Simulation summary

VCa3Br8 [R-3m]
functional: r²SCAN+U+rVV10
volume: 31 Å³ per atom

Zn2Cu2Ni [Cmmm]
functional: DFT-r2SCAN
states at the Fermi level per eV per atom of its element (Ni 3d): 0.33
states at the Fermi level per eV per atom of its element (Cu 3d): 0.063
states at the Fermi level per eV per atom of its element (Zn 3d): 0.008

Zn3Cd2S4Se [I-4m2]
functional: DFT-PBEsol
remark: without LO-TO splitting
highest zone-center phonon: 313 cm⁻¹

NiPd3Ge4 [Pm], point defect V_Pd× (site 2 of 3), relative to the pure elements, supercell of 32 atoms
functional: DFT-r2SCAN
formation energy: 1.5 eV

Nb2CO2 [R-3m]
functional: rev-vdW-DF2
density of states within about 0.2 eV of the Fermi level: 0.201 states/eV per atom

Sn4LiKCl10 [I422]
functional: DFT-PBEsol
volume: 25 Å³ per atom

Be5CuO6(103) [P42/mmc]
functional: r²SCAN+U
surface energy: 1.9 J/m²

MoIn3O7 [P21]
functional: r²SCAN+U
formation energy: -1.9 eV per atom

AuCsSe2O8 [P-1]
functional: MACE-MPA-0+D3(BJ) (machine-learned potential)
shear modulus (Hill average): 8.12 GPa
Young's modulus (Hill average): 21.17 GPa
Poisson's ratio (Hill average): 0.304
longitudinal speed of sound in a polycrystal: 2.502 km/s
transverse speed of sound in a polycrystal: 1.328 km/s
elastic Debye temperature: 167.0 K

Sn2Cu2Y [C2/m], 119Sn nuclear gamma resonance (NGR) spectrum
functional: DFT-r2SCAN
isomer shift against CaSnO3 or SnO2 (Sn): 1.76 mm/s
quadrupole splitting (Sn): -1.41 mm/s
field gradient Vzz (Sn): 15.3 ×10²¹ V/m²
field gradient's asymmetry (Sn): 0.84

W(110) [Pm-3n] on a Sr3GeO(100) [Pnma] substrate
functional: r²SCAN+rVV10
remark: this method failed a lab check: work of separation
work of separation: 2.11 J/m²

GaCdON [Pca21], point defect V_O, in equilibrium with the competing phases the host would decompose into
functional: r²SCAN with HSE06 band edges
remark: further charges may be stable
formation energy with Fermi level at valence band top (charge +2): -0.98 eV
formation energy with Fermi level at valence band top (charge +1): 0.00 eV
formation energy with Fermi level at valence band top (charge 0): 0.87 eV

Ag2HgSiTeS3 [Cm]
functional: r²SCAN + spin-orbit coupling
remark: The undoped crystal's own electrons and holes change the coefficient by 10 μV/K or more up to 10¹⁸ per cm³ at 600 K and up to 10¹⁹ at 900 K, and the second set's often at heavier doping and lower temperature too. Those values, of which some even have their sign reversed, hang on the gap, and on giving electrons and holes the same relaxation time. r2SCAN usually makes a gap too narrow. HSE06 gives these bands a gap of 1.09 eV
undoped conductivity over relaxation time (best conducting, 300 K): 4.4e-05 ×10¹⁸ per Ω m s
undoped conductivity over relaxation time (best conducting, 600 K): 0.028 ×10¹⁸ per Ω m s
undoped conductivity over relaxation time (best conducting, 900 K): 0.31 ×10¹⁸ per Ω m s
undoped conductivity over relaxation time (second, 300 K): 3.5e-05 ×10¹⁸ per Ω m s
undoped conductivity over relaxation time (second, 600 K): 0.022 ×10¹⁸ per Ω m s
undoped conductivity over relaxation time (second, 900 K): 0.24 ×10¹⁸ per Ω m s

CrMo4W [P4/mmm]
functional: DFT-r2SCAN
states at the Fermi level: 0.48 per eV per atom

AlBa2SbO6(311) [Fm-3m], terminated by a half layer of Sb, with BaO3 beneath, from the bulk band edges
functional: DFT-r2SCAN
surface ionization energy: 5.4 eV

AgPd3Hf2 [P4mm]
functional: DFT-r2SCAN
bulk modulus: 162 GPa